According to optB86b-vdW, Sc$_2$CI$_2$ in #166 has a total spin moment of 0.00 μB/formula unit.
At the DFT-r2SCAN level, TbInF$_4$ in #8 (remark: 4f moments left out) shows a magnetic moment of 0.00 μB per formula unit.
At the DFT-HSE06 level, FeCo$_2$Ir$_2$ZnGa$_2$ in #99 (remark: another spin order may be lower) shows a total spin moment of 5.88 μB/formula unit.
At the r2SCAN+rVV10 level, Rb$_3$Sc$_3$NpS$_8$ in #166 shows a net moment of 0.00 μB/formula unit.
At the r2SCAN+rVV10 level, HoIr$_3$Ge$_7$ in #167 (remark: 4f moments left out) shows a total spin moment per formula unit of 0.00 μB.
At the DFT-r2SCAN level, Ta$_5$W$_{17}$SiSb in #107 shows a total magnetic moment of 0.00 μB/formula unit.
According to DFT-r2SCAN, Cu$_2$Si$_2$As$_3$P in #31 has a magnetic moment per formula unit of 0.00 μB.
According to r2SCAN+rVV10, zirconium nitride fluoride in #14 has a total spin moment per formula unit of 0.00 μB.
According to r2SCAN+rVV10, CuTiS$_2$ in #11 has a net moment per formula unit of 0.00 μB.
At the HSE06+D3 level, In$_2$SnTe in #122 shows a magnetic moment of 0.00 μB per formula unit.
According to DFT-r2SCAN, Zr$_4$V$_4$Ge$_3$Si in #63 has a magnetic moment of 0.00 μB/formula unit.
According to r2SCAN+rVV10, BaCaZnP$_2$ in #36 has a total magnetic moment of 0.00 μB/formula unit.
According to HSEsol, K$_2$CdH$_4$ in #62 has a net magnetic moment of 0.00 μB/formula unit.
According to HSEsol, K$_2$EuGeSe$_5$ in #14 has a net moment of 7.00 μB/formula unit.
According to DFT-r2SCAN, CaZnNH in #156 has a net magnetic moment of 0.00 μB per formula unit.
According to r2SCAN+rVV10, CuInGe$_2$N$_4$ in #82 has a total magnetic moment of 0.00 μB per formula unit.
At the r2SCAN+U+rVV10 level, CuFeBr4 in C2221 shows a total magnetic moment of 0.00 μB per formula unit.
At the DFT-r2SCAN level, Sc$_2$NiAl in #225 shows a magnetic moment per formula unit of 0.00 μB.
According to DFT-r2SCAN, silicon monoselenide in #36 has a total spin moment of 0.00 μB/formula unit.
At the DFT-r2SCAN level, Ba$_2$PdPt in #164 shows a net magnetic moment of 0.00 μB per formula unit.
At the HSE03 level, PtFeCo$_6$ in #65 (remark: another spin order may be lower) shows a net magnetic moment of 15.90 μB/formula unit.
According to DFT-PBEsol, BaCaVO$_4$ in #107 (remark: another spin order may be lower) has a total spin moment of 0.82 μB/formula unit.
According to r2SCAN+rVV10, Sr$_2$AgSb in #225 has a total moment μ$_{tot}$ of 0.00 μB per formula unit.
At the WC level, U2Ni2In in P4/mbm (remark: other calculations of this phase find no net moment) shows a magnetic moment of 2.29 μB per formula unit.
According to DFT (LDA), MnCo$_3$Ga$_2$ in #164 (remark: other calculations of this phase find no net moment) has a net moment of 4.31 μB/formula unit.
According to DFT-PBEsol, CoNiB in #69 (remark: other calculations of this phase find no net moment) has a net moment per formula unit of 0.54 μB.
According to DFT-r2SCAN, Sr$_2$OTe in #129 has a magnetic moment of 0.00 μB/formula unit.
At the DFT-r2SCAN level, Zr$_2$InB$_3$ in #164 shows a magnetic moment of 0.00 μB per formula unit.
According to DFT-r2SCAN, SnSi$_3$ in #5 has a net magnetic moment of 0.00 μB per formula unit.
According to DFT-r2SCAN, Al2B in Cmcm has a total spin moment of 0.00 μB/formula unit.
At the r2SCAN+D4 level, GeSF2 in Cmc21 shows a total moment μ$_{tot}$ of 0.00 μB per formula unit.
At the optB88-vdW level, Sc2NbVSi2 in P-4m2 (remark: doubtful; another spin order may be lower) shows a magnetic moment per formula unit of 0.70 μB.